Computed values

Q: What does DFT (LDA) give for ZnSiAs2 (Pna21)?
A: The unit cell volume (16 atoms) is 334.4 Å³.

Task: estimate the DFT-r2SCAN result for the Y-Mg-Pt compound YMg3Pt2 (Pmc2_1).
Answer: cell volume V (12 atoms) 238.2 Å³